When ordered Mg0.5Cd0.5GeP2 (space group I-4) (carriers: electrons) is calculated with HSE06, the HSE06 electron effective mass along the lightest direction is 0.34 m0, the effective mass m* of electrons along the axis of largest mass from the HSE06 hybrid functional is 0.38 m0, the assured HSE06 electron DOS effective mass is 0.45 m0, the HSE06 Fermi surface complexity factor for electrons is 2.9, the assured electron complexity factor (HSE06) is 1.6 and the minimum vertical separation between the two lowest conduction bands near the CBM (HSE06) is 0.04 eV.